When AlZn<sub>3</sub>Pt<sub>4</sub>Ca<sub>2</sub> (P-4m2) is calculated with DFT-r2SCAN, the B<sub>0</sub> is 110 GPa.
We ran DFT-HSE06 on V<sub>Mg</sub><sup>0</sup> in ZrY<sub>2</sub>MgO<sub>6</sub> (P2<sub>1</sub>/c) (40-atom cell, μ<sub>i</sub> = μ<sub>i</sub>(pure element)) (remark: doubtful: it includes the strain energy of another functional's geometry) and found that its ΔE<sub>f</sub> is 10.7 eV.
When CuNi<sub>4</sub>La<sub>2</sub>Ge<sub>3</sub> (P-4m2) is calculated with DFT-r2SCAN, the ⟨V<sub>Bader</sub>⟩(La) is 20.4 Å³, the ⟨V<sub>Bader</sub>⟩(Ni) is 14.7 Å³, the ⟨V<sub>Bader</sub>⟩(Cu) is 14.3 Å³ and the ⟨V<sub>Bader</sub>⟩(Ge) is 18.1 Å³.
When ZrTiGe (Ima2) is calculated with DFT-HSE06, the DOS near E<sub>F</sub> (about ±0.2 eV) is 0.389 states/eV per atom.
We ran DFT-r2SCAN on BeGeN<sub>2</sub> (I-42d) and found that its powder d<sub>eff</sub> is 3.35 pm/V, its maximum SHG coefficient d for parallel pump and harmonic polarizations is 4.58 pm/V and its Miller's ratio is 0.055 pm/V.
We ran r2SCAN+rVV10 with HSE06 band edges on Ga<sub>2</sub>O<sub>3</sub>(01-12) (R-3c) on GaF<sub>3</sub>(01-12) (R-3c) and found that its E<sub>v</sub>(Ga<sub>2</sub>O<sub>3</sub>) - E<sub>v</sub>(GaF<sub>3</sub>) is 2.25 eV and its E<sub>c</sub>(Ga<sub>2</sub>O<sub>3</sub>) - E<sub>c</sub>(GaF<sub>3</sub>) is -0.881 eV.
When UCdPbO<sub>6</sub> (P312) is calculated with DFT-r2SCAN, the enthalpy of formation is -2.0 eV/atom.
We ran DFT-r2SCAN on Nb<sub>4</sub>SnBa<sub>6</sub>O<sub>18</sub> (R-3m) (at a temperature of 300 K) and found that its median heat-carrier MFP is 26 nm, its thermal-conductivity-weighted median phonon group velocity is 2.7 km/s and its median τ of heat-carrying phonons is 9.0 ps.
We ran r2SCAN+rVV10 on P63/mmc VP(10-10) on P63/mmc Zr2N2S(0001) and found that its minimum interfacial distance is 1.71 angstrom and its interfacial dipole energy is 0.50 eV.
We ran r2SCAN+SOC on hole carriers in ordered AuSe<sub>0.5</sub>S<sub>0.5</sub> (Cm) (remark: The undoped crystal's own electrons and holes change the coefficient by 10 μV/K or more up to 10¹⁸ per cm³ at 300 K, up to 10¹⁹ at 600 K and up to 10²⁰ at 900 K, and the second set's often at heavier doping and lower temperature too. Those values, of which some even have their sign reversed, hang on the gap, and on giving electrons and holes the same relaxation time. r2SCAN usually makes a gap too narrow. HSE06 gives these bands a gap of 0.55 eV) and found that its Seebeck coefficient at 600 K and a carrier concentration of 1e+18 cm⁻³ is -100 uV/K, its Seebeck coefficient at 600 K and a carrier concentration of 1e+19 cm⁻³ is 89 uV/K, its Seebeck coefficient at 600 K and a carrier concentration of 1e+20 cm⁻³ is 232 uV/K and its Seebeck coefficient at 600 K and a carrier concentration of 1e+21 cm⁻³ is 86 uV/K.
When Rh4Ge3As (Pm) is calculated with DFT-r2SCAN, the shear elastic modulus is 80.1 GPa, the Young's modulus of elasticity is 209 GPa, the Poisson's ratio (μ) is 0.30, the density ρ is 9.61 g/cm^3, the incompressibility K is 175 GPa and the A^U is 0.40.
We ran DFT-r2SCAN on SrZnOTe (P63mc) and found that its largest component of the Pockels tensor is 2.84 pm/V, its maximum electro-optic figure of merit n³r is 27.3 pm/V and its largest n³r divided by the dielectric constant along the field is 2.79 pm/V.
We ran DFT-r2SCAN on GaMg<sub>2</sub>La<sub>3</sub> (Cmmm) and found that its unscreened Drude plasma energy is 2.48 eV, its lowest principal unscreened plasma frequency is 2.00 eV, its lowest plasmon frequency is 10.70 eV, its −Re(ε)/Im(ε) at a wavelength of 633 nm is 0.25, its percentage of solar radiation absorbed by an opaque slab is 39 % and its light transmittance τ<sub>v</sub> of a 10 nm layer is 23 %.
When orthorhombic TbNiAl₂ (#63) is calculated with DFT-PBEsol, the DOS near E<sub>F</sub> (about ±0.2 eV) is 2.341 states/eV per atom, the spin polarization around the Fermi energy is -82.57 % and the largest on-site spin moment is 5.940 μB.
We ran DFT-r2SCAN on TbHg (Pm-3m) and found that its Δ<sub>SC</sub> (no 4f moments) is 0.23 meV, its pairing gap spread in the absence of 4f magnetic moments is 21 %, its London penetration depth λ<sub>L</sub> without 4f magnetic moments is 55 nm, its coherence length ξ neglecting 4f moments is 290 nm, its electronic specific heat coefficient γ including electron-phonon enhancement is 5.9 mJ/(K² mol of formula units) and its N(E<sub>F</sub>) for both spins is 0.75 per eV per atom.
When Fe<sub>12</sub>V<sub>5</sub>O<sub>30</sub>P (C2) is calculated with r2SCAN+U, the formation energy with respect to competing phases is 45 meV atom⁻¹.